First-principles data

crystal, space group, system, functional, remark, result
SnS2, Fd-3m, "Nd on Sn's site, in the growth that favours it most", r2SCAN with HSE06 band edges, further charges may be stable, charge-state +1 formation energy (EF at the VB maximum) 1.85 eV; charge-state -1 formation energy (EF at the VB maximum) 2.86 eV
diamond (C), -, "Zn interstitial defect, under the most favorable growth conditions for the defect", r2SCAN with HSE06 band edges, -, charge-state +2 formation energy (EF at the VB maximum) 16.01 eV; charge-state +1 formation energy (EF at the VB maximum) 17.67 eV; charge-state 0 formation energy (EF at the VB maximum) 20.71 eV; charge-state -1 formation energy (EF at the VB maximum) 24.37 eV; charge-state -2 formation energy (EF at the VB maximum) 29.80 eV
BaAl2Ge2O8 feldspar, -, "Ga replacing Ge, at (0.14, 0.07, 0.89), Wyckoff 8f, defect E_form minimized over allowed chemical potentials", r2SCAN with HSE06 band edges, -, charge-state +1 formation energy (EF at the VB maximum) 1.42 eV; charge-state -1 formation energy (EF at the VB maximum) 3.97 eV
Sr6Sc2Al4O15, C2, "Zr on Sc's site, in the growth that favours it most", r2SCAN with HSE06 band edges, -, charge-state +1 formation energy (EF at the VB maximum) -3.99 eV; charge-state -1 formation energy (EF at the VB maximum) 6.41 eV